Compound & Symmetry & Functional & Result \\
\hline
BaCuAs & Cmcm, No. 63 & DFT (r2SCAN) & unit-cell volume (Z = 4) 301.4 Å³; volume per atom 25.12 Å³ \\
MgTiBr6 & R-3, No. 148 & SevenNet-l3i5 (machine-learned potential) & unit-cell volume (hexagonal axes) 688.5 Å³; number of atoms in the cell 24 \\
Ni4FeS4 & P4mm, No. 99 & DFT (r2SCAN) & unit-cell volume (Z = 1) 137.4 Å³; volume per atom 15.27 Å³ \\
YIn5Bi2O14 & C2/m, No. 12 & DFT (r2SCAN) & unit-cell volume (44 atoms) 569.2 Å³ \\
alpha-quartz SiO2 & P3221 & MACE-MPA-0+D3(BJ) (machine-learned potential) & unit-cell volume 113.8 Å³; number of formula units Z 3; volume per atom 12.65 Å³ \\
CuGeSiO5 & P21/c & r²SCAN+U+rVV10 & unit-cell volume 398.1 Å³; number of atoms in the cell 32 \\
Mo2STe3 & Pm, No. 6 & rev-vdW-DF2 & unit-cell volume (6 atoms) 143.2 Å³ \\
L12 HfRh3 & - & DFT (r2SCAN) & unit-cell volume 60.04 Å³; number of formula units Z 1; volume per atom 15.01 Å³ \\